Simulation summary

With r2SCAN, we obtain for Zr2TiN4 (#14) a magnetization M of 0.00 μ_B/atom.
With LAK, we obtain for Rb3OsS4 (#139) a magnetization M of 0.15 μ_B/atom.
Calculations on Lu3Au3Sb4 (#220) with PBEsol yield a magnetization M of 0.00 μ_B/atom.
Calculations on nickel ultraphosphate (#2) with r2SCAN+U yield a magnetization M of 0.12 μ_B/atom.
Calculations on La2CrMoO8 (C2) with PBEsol+U yield a magnetization M of 0.17 μ_B/atom.
With r2SCAN, we obtain for Ti2CuIn (#123) a magnetization M of 0.00 μ_B/atom.
With r2SCAN, we obtain for HfCoRh2 (#123) a magnetization M of 0.61 μ_B/atom.
Calculations on Pt2TiGe (Pnma) with r2SCAN yield a magnetization M of 0.00 μ_B/atom.
With r2SCAN, we obtain for Y2Co2Al (Immm) (remark: the magnetic order is undecided) a magnetization M of 0.46 μ_B/atom.
With PBEsol+SOC, we obtain for Cr2TaNbC4 (#10) a magnetization M of 0.44 μ_B/atom.
Calculations on brannerite-type manganese metavanadate (#12) with r2SCAN+U yield a magnetization M of 0.56 μ_B/atom.
With mBEEF, we obtain for ScURe4 (#186) a magnetization M of 0.35 μ_B/atom.
With r2SCAN+U+rVV10, we obtain for RbV2Br8 (#2) a magnetization M of 0.27 μ_B/atom.
With r2SCAN, we obtain for MnFe2Co3 (#123) a magnetization M of 2.33 μ_B/atom.
With r2SCAN+rVV10, we obtain for calcite-type aluminum orthoborate a magnetization M of 0.00 μ_B/atom.
With r2SCAN, we obtain for Sc6RuBi2 (#189) a magnetization M of 0.07 μ_B/atom.